{"compound": "monoclinic C4 Fe16 Si1", "space_group": "C2/m", "method": "r2SCAN", "density of states at the Fermi level [per eV per atom]": 0.51}
{"compound": "monoclinic Ag5 F2 S2", "space_group": "C2/m", "method": "r2SCAN", "interband contribution to ε_2 at 3 eV": 4.3, "interband contribution to ε_2 at 5 eV": 4.9}